Simulation summary

## ZnGa4As4S (space group R3m)
DFT (r2SCAN) results
high-frequency dielectric constant ε∞: 10.1
ε0 − ε∞: 2.54
refractive index: 3.17
birefringence: 0.095
sub-bandgap reflectance: 0.271
electronic polarizability αe: 39.8 Å³ per formula unit

## Cu3MgScSe4 (space group P-43m)
DFT (r2SCAN) results
high-frequency dielectric constant ε∞: 6.69
ε0 − ε∞: 2.61
refractive index: 2.59
birefringence: 0.000
sub-bandgap reflectance: 0.196
electronic polarizability αe: 30.7 Å³ per formula unit

## tetragonal BaMoO4
B3LYP results
high-frequency dielectric constant ε∞: 3.16
lowest optical phonon frequency at Γ: 81 cm^-1
highest Γ-point phonon frequency including LO–TO splitting: 914 cm^-1

## Y3InO6 (space group R-3)
DFT (r2SCAN) results
high-frequency dielectric constant ε∞: 3.80
lowest optical phonon frequency at Γ: 98 cm^-1
highest Γ-point phonon frequency including LO–TO splitting: 628 cm^-1
ω_min of the polar optical modes: 243 cm^-1
static birefringence: 0.237

## MgZnSeS (space group P3m1)
DFT (r2SCAN) results
high-frequency dielectric constant ε∞: 4.88
ε0 − ε∞: 3.18
refractive index: 2.21
birefringence: 0.006
sub-bandgap reflectance: 0.142
electronic polarizability αe: 12.3 Å³ per formula unit

## RhVO4 (space group I41md)
hybrid DFT (HSE06) results
high-frequency dielectric constant ε∞: 10.5
refractive index: 3.24
birefringence: 0.347
sub-bandgap reflectance: 0.279
electronic polarizability αe: 11.0 Å³ per formula unit

## Zn(HSeO3)2·2H2O (space group P21/c)
r2SCAN and r2SCAN+rVV10 results
high-frequency dielectric constant ε∞: 2.95
ε0 − ε∞: 3.28
refractive index: 1.72
birefringence: 0.097
sub-bandgap reflectance: 0.070
electronic polarizability αe: 16.3 Å³ per formula unit

## MgZn2O3 (space group Cc)
hybrid DFT (HSE06) results
high-frequency dielectric constant ε∞: 3.39
refractive index: 1.84
birefringence: 0.007
sub-bandgap reflectance: 0.088
electronic polarizability αe: 7.50 Å³ per formula unit